Calculated properties

According to r2SCAN+rVV10, Ag3VS4 [P-43m] has a highest NQR line (S) of 0.490 MHz.
At the r2SCAN+rVV10 level, Rb2LiScCl6 [Fm-3m] shows a highest NQR line (Cl) of 5.66 MHz.
At the r2SCAN+U+rVV10 level, Cs2RbVBr6 [Fm-3m] shows a highest NQR line (Br) of 68.1 MHz.
According to r2SCAN+U, LaCr3Ti4O12 [Im-3] has a highest NQR line (O) of 0.299 MHz.
At the r2SCAN+U+rVV10 level, Cs2CaMnCl6 [Fm-3m] shows a highest NQR line (Cl) of 6.56 MHz.